Simulation summary

FeCoB (Fmmm) by PBE => unit cell volume 213.8 Å³, number of formula units Z 8
rhombohedral BaBiO3 (No. 148) by PBEsol => unit cell volume (hexagonal axes, Z = 6) 494.3 Å³, volume per atom 16.48 Å³
Sc3TiN4 (No. 221) by PBEsol => cell volume V (Z = 1) 84.67 Å³
GeSi4C5 (No. 8) by r2SCAN => unit cell volume 219.4 Å³, number of formula units Z 2
NiCuAl (No. 156) by MACE-MPA-0 (machine-learned potential) => volume of the conventional unit cell (3 atoms) 37.30 Å³
alpha-rhombohedral B by BEEF-vdW => cell volume V (hexagonal axes, 36 atoms) 260.8 Å³
TiV2O6 (Fdd2) by r2SCAN+U => unit cell volume (Z = 8) 802.1 Å³
Ca3SeC3 (No. 187) by HISS => volume of the conventional unit cell 132.6 Å³, number of atoms in the cell 7, volume per atom 18.94 Å³
YPdAu4 (No. 160) by SevenNet-0 (machine-learned potential) => cell volume (hexagonal axes, 18 atoms) 352.0 Å³
HgGa5 (No. 187) by revTPSS => cell volume 112.0 Å³, number of atoms in the cell 6, volume per atom 18.66 Å³
CaTi2O5 (No. 63) by r2SCAN => volume of the conventional unit cell 402.6 Å³, number of atoms in the cell 32
HfS2 (No. 227) by r2SCAN => cell volume (48 atoms) 1111 Å³